Simulation summary

compound & symmetry & functional & remark & net magnetic moment per f.u. [Bohr magnetons] \\
\hline
orthorhombic lithium zinc gallium arsenide (LiZnGaAs$_{2}$) & Fdd2 & r2SCAN meta-GGA & - & 0.00 \\
rhombohedral intermetallic AmBi & R$\bar{3}$m & HSE06 hybrid DFT & - & 0.00 \\
AuSb2O6 & P21/c & r2SCAN meta-GGA & - & 0.00 \\
2H-NbS$_{2}$ & P6$_{3}$/mmc & r2SCAN+rVV10 & - & 0.00 \\
monoclinic calcium lanthanum titanium oxide (CaLaTi$_{2}$O$_{6}$) & Pc & r2SCAN+U & - & 1.0 \\
tetragonal intermetallic Mn$_{4}$FeIr$_{3}$ & I4/mmm & r2SCAN meta-GGA & another spin order may be lower & 15.03 \\
trigonal lithium chromium sulfide (LiCrS$_{2}$) & P$\bar{3}$m1 & r2SCAN+rVV10 & - & 0.00 \\
monoclinic magnesium molybdenum fluoride (MgMoF$_{6}$) & C2/m & HSE06+D3 & other calculations of this phase find no net moment & 2.0 \\
orthorhombic rubidium lithium hafnium telluride (RbLiHfTe$_{3}$) & Pnma & r2SCAN meta-GGA & - & 0.00 \\
cubic sodium scandium sulfide (NaScS$_{2}$) & Fd$\bar{3}$m & r2SCAN meta-GGA & - & 0.00 \\
Ni2Sb3Te & Pm & r2SCAN meta-GGA & - & 0.00 \\
MnPb & P213 & r2SCAN+rVV10 & not the ground state & 3.88 \\